DFT results

tin (Fmmm, #69); BEEF-vdW; electronic DOS in a window of about ±0.4 eV centered on the Fermi energy 0.578 states/eV per atom; largest normal-mode wavenumber at the simulation cell's Brillouin-zone center 70.00 cm⁻¹; free-carrier plasma energy averaged over all directions 10.51 eV; directionally averaged resistivity–mean free path product 6.494 10⁻¹⁶ Ω m²
CN4Si2 (Aea2, #41); r2SCAN; nearest-neighbour C–N distance 1.20 Å; nearest-neighbour Si–N distance 1.69 Å
silver zinc phosphate (P21, #4), interstitial silver, μ_i fixed by the host's decomposition phases; r2SCAN with HSE06 band edges; energy of formation for net charge +1 with the electron chemical potential at the VBM -0.88 eV; energy of formation for net charge -1 with the electron chemical potential at the VBM 5.15 eV
Sc5Pt4Sn (P4/mmm); r2SCAN; per-atom electron population of the occupied Sn(5p) states 3.1; DOS-weighted average of E − E_F over occupied Sn 5p states -3.07 eV
Pd2ScSi2 (Cmc21, #36); r2SCAN; product of resistivity and electron mean free path along the least favourable axis 21.4 ×10⁻¹⁶ Ω m²
Ni2Se4W (I-42m, #121); r2SCAN+rVV10; principal EFG component V_zz at the Ni site -5.10 ×10²¹ V/m²; (V_xx − V_yy)/V_zz at the Ni site 0.14; magnitude of C_Q(Ni) 20.0 MHz; max. NQR freq. (Ni) 10.0 MHz; principal EFG component V_zz at the W site 17.5 ×10²¹ V/m²; (V_xx − V_yy)/V_zz at the W site 0.00
C14H14F6N2O6S2 (P-1, #2); r2SCAN+SOC; spin-orbit-induced spin splitting in the valence band 0.00 meV; spin-splitting parameter α of the valence band 0.00 eV Å; conduction-electron spin splitting 0.00 meV; linear spin-splitting coefficient of the conduction band 0.00 eV Å
P-3m1 HfS2(0001) on P-6m2 InSe(0001); r2SCAN+rVV10 with HSE06 band edges; ΔE_v (HfS2 relative to InSe) -0.888 eV; ΔE_c (HfS2 relative to InSe) -0.144 eV
Mo3Mn gate electrode on a-ZrO2; r2SCAN with HSE06 band edges (remark: a learned potential made the glass; doubtful); hole Schottky barrier 3.875 eV
ZrCuSiAs-type AsLaMnO, 600 K; r2SCAN; median mean free path (MFP) of heat-conducting phonons 18 nm; median speed of heat-carrying phonons 2.4 km/s; median heat-carrier lifetime 7.9 ps
Co2Cu2MoTa3 (P4mm, #99); EAM (force field) (remark: doubtful: it relaxed to a cell whose proportions differ from the given one's by over 8%); second-order elastic constant C44 64.62 GPa; Poisson's ratio ν_H in the Hill approximation 0.362; aggregate compressional wave velocity V_P 3.899 km/s; transverse elastic wave velocity in the polycrystal 1.814 km/s; Debye temperature from elastic constants 249.5 K
PbTe3 (I4/mmm); r2SCAN+rVV10; shear modulus μ 14.7 GPa; modulus of elasticity 40.0 GPa; lateral contraction ratio ν 0.36; crystal density 7.44 g/cm3; bulk modulus −V(∂P/∂V) 49.3 GPa; elastic anisotropy (universal index) 8.1
Br3Eu2I (P63mc, #186); r2SCAN+rVV10; μ_0M_s 0.73 T
Ga5PtRu4 (P4/mmm, #123), Mössbauer hyperfine parameters of 99Ru; r2SCAN; average Mössbauer isomer shift (IS) referenced to ruthenium metal -0.60 mm/s
Y2CuGa2 (P4/mbm); r2SCAN; unscreened plasma energy of the conduction electrons 3.32 eV; minimum Drude plasma frequency over polarization directions 3.03 eV; first (lowest) plasmon energy 13.62 eV; −ε_1/ε_2 at 633 nm 0.31; solar absorptance α_s (opaque) 43 %; visible light transmission (VLT) through a 10 nm film 33 %
AgInS5Zn3 (P1, #1), bismuth replacing sulfur (site 2 of 10), substituted fraction x = 1/20; r2SCAN; total spin moment per cell 1 Bohr magnetons; maximum atom-resolved spin moment 0.247 Bohr magnetons
wurtzite zinc oxide (P63mc, #186), nitrogen replacing oxygen; HSE06; ε(1+/0) − E_v 0.38 eV; E_c − ε(1+/0) 2.15 eV; ε(0/1−) − E_v 1.38 eV; E_c − ε(0/1−) 1.14 eV; vs experiment: ZnO (P63mc): defect level above the valence band = 180 meV (for N, acceptor, photoluminescence), defect level above the valence band = 1.45 eV (single crystal, for N, deep acceptor, N on O site, charge transition level, excitation photoluminescence)
W3MoSe4Te4 (Pmm2); r2SCAN+rVV10; V/N 23 A^3/atom
anatase (titanium dioxide), beryllium replacing titanium, defect formation energy minimized over growth conditions; r2SCAN with HSE06 band edges (remark: further charges may be stable); energy of formation for net charge +1 with the electron chemical potential at the VBM 2.36 eV; energy of formation for net charge 0 with the electron chemical potential at the VBM 3.92 eV; energy of formation for net charge -2 with the electron chemical potential at the VBM 6.77 eV
Ge4La3Pd2Zn2 (Immm, #71); r2SCAN; mean atoms-in-molecules (AIM) charge on La 1.58 e; mean atoms-in-molecules (AIM) charge on Pd -0.93 e; mean atoms-in-molecules (AIM) charge on Zn 0.07 e; mean atoms-in-molecules (AIM) charge on Ge -0.76 e
amorphous C65B35 at 2.583 g/cm³; r2SCAN+rVV10 (remark: a learned potential made the glass); glass-limit thermal conductivity at 300 K from Cahill's formula 1.9 W/(m K); high-temperature minimum thermal conductivity (Cahill model) 4.2 W/(m K); compressional wave velocity 13.3 km/s; shear sound velocity 7.70 km/s
Fe3MoSc2 (P63/mmc, #194); r2SCAN; ε_2^inter(0.5 eV) 85; ε_2^inter(0.75 eV) 54; ε_2^inter(1 eV) 41; ε_2^inter(1.25 eV) 39; ε_2^inter(1.5 eV) 31; ε_2^inter(2 eV) 20
CsNaAg2Po2 (P-3m1); r2SCAN+rVV10 shifted to the HSE06 gap; calculated offset of the absorption onset above the band gap 0.03 eV; absorption threshold for vertical transitions at α = 10 μm⁻¹ 1.66 eV; α_direct at λ = 589 nm 16 per μm; limiting efficiency of a 0.5-micrometre-thick solar cell based on the direct absorption spectrum 19.7 %
beryllium telluride (P42/mnm, #136); r2SCAN+rVV10; calculated VBM–CBM gap 2.2 eV; vs experiment: BeTe (F-43m): band gap = 2.8 eV (indirect)